Calculated properties

| Crystal | Space group | Theory | Remark | Net magnetic moment [μB/atom] |
|---|---|---|---|---|
| BaAg2Tl | C2/m | DFT-PBEsol | - | 0.00 |
| LuOCl | R3̄m | r2SCAN+rVV10 | - | 0.00 |
| KPrPdO₃ | C2/m | DFT-r2SCAN | 4f moments left out | 0.00 |
| KLaF₄ | I4₁/amd | r2SCAN+rVV10 | - | 0.00 |
| LuMgIn | P6̄2m | DFT-PBE | - | 0.00 |
| Cs3SbS3 | P213 | HSEsol | - | 0.00 |
| ZnBe2N2 | C2/m | r2SCANh | - | 0.00 |
| HfRhGe | P6̄2m | DFT-r2SCAN | - | 0.00 |
| CaBiO2Cl | P21/m | DFT-r2SCAN | - | 0.00 |
| Gd₂RuAl₃ | P6₃/mmc | DFT-PBE | - | 2.38 |
| Sc₂Pt₃Zn | P2₁/m | DFT-r2SCAN | - | 0.00 |
| PClF₂ | P1̄ | r2SCAN+D4 | - | 0.00 |
| CsCu₃TiS₄ | P2 | r2SCAN+rVV10 | - | 0.00 |
| CoTiTe₂ | Cmce | r2SCAN+rVV10 | the magnetic order is undecided | 0.00 |
| Na₃Ge₃AsP₂ | R3m | DFT-r2SCAN | - | 0.00 |
| TiCoIrBe | F-43m | DFT-r2SCAN | - | 0.00 |
| KFe₃F₇ | R3̄ | r2SCAN+U+rVV10 | the magnetic order is undecided | 1.09 |
| CaTc₂Si₂ | I4/mmm | DFT-r2SCAN | - | 0.00 |
| Rb2TiF6 | P-3m1 | DFT-r2SCAN | - | 0.00 |
| CsTlF3 | C2/m | r2SCAN+rVV10 | - | 0.00 |
| AgZn₂BS₄ | I4̄ | r2SCANh | - | 0.00 |
| NaAg3Bi2O6 | C2 | DFT-HSE06 | - | 0.00 |
| K₂BaMgPt | P4/nmm | DFT-r2SCAN | - | 0.00 |
| ordered Ga₀.₅Al₀.₅N | Pna2₁ | DFT-r2SCAN | - | 0.00 |